DFT results

| compound | space group | method | per-atom electron population of the occupied Sb(5p) states | barycentre of the filled part of the Sb 5p band referenced to the Fermi energy [eV] |
|---|---|---|---|---|
| ScZrSb2 | R-3m | r2SCAN+rVV10 | 3.9 | -3.27 |